{"compound": "RuScSr₂O₆", "space_group": "P1̄, No. 2", "method": "DFT (PBEsol)", "computed energy gap [eV]": 0.00}
{"compound": "cubic antiperovskite BiSr₃N", "system": "interstitial H atom", "method": "hybrid DFT (HSE06)", "E(+1/0) - E_VBM [eV]": 0.92, "E_CBM - E(+1/0) [eV]": 0.00}
{"compound": "HfNa₂Si₂O₇", "space_group": "P1̄, No. 2", "system": "Al on the Hf site", "method": "r2SCAN with HSE06 band edges", "remark": "further charges may be stable", "0–0 transition energy for electron capture starting from charge state 0 [eV]": 4.44, "lattice reorganization energy λ (e⁻ capture, initial q = 0) [eV]": 1.61, "average vibrational quantum for electron capture by a centre of charge 0 [meV]": 78, "Huang–Rhys factor (lower bound) for electron capture in the 0 charge state": 20.7, "classical barrier for nonradiative electron capture in the 0 charge state [eV]": 1.25, "photoluminescence peak energy for radiative recombination of a conduction-band electron with the defect in charge state 0 [eV]": 2.84}
{"compound": "CuK₅As₂", "space_group": "R3̄m, No. 166", "method": "r2SCAN+rVV10", "density-of-states mass of conduction electrons [mₑ]": 0.24, "effective density of states at the conduction band edge at room temperature [cm^-3]": 3e+18, "energy offset of the second conduction band from the first [eV]": 1.68, "effective mass of holes [mₑ]": 3.8, "m*_DOS,h [mₑ]": 13, "valence-band effective DOS at room temperature [cm^-3]": 1.2e+21}